| Crystal | Symmetry | Case | Functional | Remark | Result |
|---|---|---|---|---|---|
| SrIrAl$_{2}$ | Cmcm, #63 | - | DFT-r2SCAN | - | real part of the dielectric function at 633 nm -6.8; ε$_{2}$ at 633 nm 7.3 |
| CsRb$_{2}$Br$_{3}$ | P$\bar{3}$m1, #164 | - | DFT-HSE06 | - | computed smallest direct band-gap energy E$_{g}$,dir 5.52 eV; computed band-gap energy (incl. SOC) 5.35 eV; computed smallest direct gap including spin–orbit coupling (SOC) 5.35 eV |
| ScTaCo2Sb2 | Pmn21 | holes | HSE06+SOC | - | thermopower S with 1e+18 carriers/cm³ at 600 K 623 μV K⁻¹; thermopower S with 1e+19 carriers/cm³ at 600 K 426 μV K⁻¹; thermopower S with 1e+20 carriers/cm³ at 600 K 237 μV K⁻¹; thermopower S with 1e+21 carriers/cm³ at 600 K 122 μV K⁻¹ |
| 6H-SrIrO3 | C2/c | O migration by the vacancy mechanism, path: the easiest | r2SCAN on a learned potential's paths | - | E$_{mig}$ 1.82 eV |
| Ga(010) in contact with HfO$_{2}$(110) (polar orthorhombic hafnia structure) | - | - | r2SCAN+rVV10 | - | equilibrium interfacial distance d$_{0}$ 1.98 Å |
| HoZn$_{2}$ | Imma, #74 | - | DFT-r2SCAN | 4f levels left out | computed bandgap energy 0.00 eV |
| Y$_{2}$MgAu$_{3}$Al$_{4}$ | P$\bar{4}$m2, #115 | - | DFT-r2SCAN | - | N(E$_{F}$) 0.42 per eV per atom |
| KCr$_{3}$O$_{5}$ | C2/m, #12 | - | DFT-HSE06 | - | computed smallest direct band-gap energy E$_{g}$,dir 4.19 eV |
| wurtzite MgTe | - | - | r2SCAN+rVV10 and r2SCAN | - | Raman shift Δν̃ of the most intense peak 238 cm^-1; area percentage of the strongest Raman peak 63; scattering efficiency of the strongest Raman-active phonon 16 ×10⁻⁹ per cm per sr; total Raman scattering efficiency 26 ×10⁻⁹ per cm per sr; average ion-clamped dielectric constant 4.96 |
| ScRh3Si7 | R-3c | (0001) surface, ending in half a plane of Sc over 3 Si | DFT-r2SCAN | - | shift of the outer Sc atoms toward the vacuum, relative to the slab midplane -0.23 Å |
| Ta3Pd2 | I4/mmm | (001) surface | RPBE | - | RPBE-calculated oxygen adsorption energy ΔE_O* -0.12 eV |
| BaSrMgSbAs | Cmc2$_{1}$, #36 | - | r2SCAN+rVV10 | - | F$_{vib}$(50 K) 22 meV atom⁻¹; F$_{vib}$(100 K) 17 meV atom⁻¹; F$_{vib}$(200 K) -9 meV atom⁻¹; F$_{vib}$(298 K) -46 meV atom⁻¹; F$_{vib}$(600 K) -202 meV atom⁻¹; F$_{vib}$(1000 K) -470 meV atom⁻¹ |
| KBaBiO$_{4}$ | I4mm, #107 | - | DFT-r2SCAN | - | m$_{e}$* in the ab plane 0.65 m₀; electron effective mass along [001] 0.97 m₀ |
| AsP | - | sheet | DFT-PBEsol | - | conduction band minimum below the vacuum level 4.04 eV |
| CaMnAsH | P4/nmm | - | DFT-PBEsol | - | average volume per atom 14.6 Å3/atom |
| Ca$_{2}$LuBiO$_{6}$ | P2$_{1}$/c, #14 | - | DFT-r2SCAN | - | Bi 6p orbital occupancy per atom 1.1; VBM-referenced center of mass of the occupied Bi 6p partial DOS -3.77 eV; O 2p orbital occupancy per atom 5.1; VBM-referenced center of mass of the occupied O 2p partial DOS -1.60 eV |
| HgBe3Te4 | P63mc | interstitial H | r2SCAN+rVV10, against HSE06's band edges | - | defect donor level below the conduction band edge 1.29 eV; E$_{A}$ − E$_{V}$ 0.45 eV; min(E$_{T}$ − E$_{V}$, E$_{C}$ − E$_{T}$) for the deepest defect level 0.45 eV; defect formation energy of interstitial hydrogen in the +1 charge state for E$_{F}$ at the top of the valence band 1.53 eV |
| Mg2(SO4)S | P-1 | - | r2SCAN+rVV10 | - | average volume per atom 13.3 Å3/atom |
| NaLi$_{2}$AcP$_{2}$ | P$\bar{3}$m1, #164 | under uniaxial strain of +1.6% in the [0001] direction | SCAN | - | onset of the high-absorption region (α ≥ 10/μm) 1.802 eV; R at 589 nm 32.31 %; optical constant n at 589 nm 3.458; k (589 nm) 0.750; optical constant n at 193 nm 1.329; k (193 nm) 2.442 |
| NaSrInBr$_{4}$ | Imma, #74 | - | r2SCAN+rVV10 | - | formation energy per atom -1.68 eV atom⁻¹ |
| Mg$_{3}$CdO$_{4}$ | Pmmm, #47 | - | DFT-r2SCAN | - | hole effective mass along b 0.70 m₀; hole mass parallel to the c-axis 1.3 m₀; m$_{h}$* along a 7.3 m₀ |
| Hf$_{2}$TaW$_{6}$ | C2/m, #12 | - | DFT-HSE06 | - | electronic density of states near the Fermi level (within about 0.2 eV) 0.629 states/eV per atom |
| La$_{2}$Co$_{3}$PtAs$_{4}$ | P$\bar{4}$m2, #115 | - | DFT-r2SCAN | - | formation energy per atom -0.84 eV atom⁻¹ |
| Fe$_{2}$InO$_{4}$ | C2/m, #12 | - | r2SCAN+U | - | C$_{11}$ 249 GPa; C$_{12}$ 149 GPa; C$_{13}$ 132 GPa; C$_{22}$ 256 GPa; C$_{23}$ 127 GPa; C$_{33}$ 228 GPa |